Calculations on electrons in orthorhombic strontium copper oxide (Sr$_{2}$Cu$_{2}$O$_{5}$) (space group Pbam) with HSE06 + spin-orbit coupling yield a Seebeck coefficient at 600 K and a carrier concentration of 1e+18 cm⁻³ of -203 uV/K, a Seebeck coefficient at 600 K and a carrier concentration of 1e+19 cm⁻³ of -285 uV/K, a Seebeck coefficient at 600 K and a carrier concentration of 1e+20 cm⁻³ of -183 uV/K and a Seebeck coefficient at 600 K and a carrier concentration of 1e+21 cm⁻³ of -66 uV/K. With r2SCAN + spin-orbit coupling, we obtain for holes in tetragonal Ba$_{2}$HfSe$_{2}$S$_{2}$ (space group I4/mmm) (remark: The undoped crystal's own electrons and holes change the coefficient by 10 μV/K or more up to 10¹⁹ per cm³ at 900 K, and the second set's often at heavier doping and lower temperature too. Those values hang on the gap, and on giving electrons and holes the same relaxation time. r2SCAN usually makes a gap too narrow. HSE06 gives these bands a gap of 1.27 eV) a Seebeck coefficient at 600 K and a carrier concentration of 1e+18 cm⁻³ of 658 uV/K, a Seebeck coefficient at 600 K and a carrier concentration of 1e+19 cm⁻³ of 463 uV/K, a Seebeck coefficient at 600 K and a carrier concentration of 1e+20 cm⁻³ of 279 uV/K and a Seebeck coefficient at 600 K and a carrier concentration of 1e+21 cm⁻³ of 128 uV/K.